r2SCAN+rVV10 predicts that Sr2Ca3Sb4 in P21/c has an average second-order on-site IFC of Sr atoms of 56 N/m, an average second-order on-site IFC of Ca atoms of 64 N/m and an average second-order on-site IFC of Sb atoms of 78 N/m.